Calculated properties

| formula | space group | system | functional | hole effective mass (harmonic mean over directions) [mₑ] |
|---|---|---|---|---|
| AlB2N3 | #119 | biaxially strained by -1% in the (100) plane | GLLB-SC | 0.828 |